wurtzite lithium bromide | the RPA on a second structure type (on r2SCAN's orbitals) | RPA total energy of the NaCl-type polymorph relative to this structure: 3 meV atom⁻¹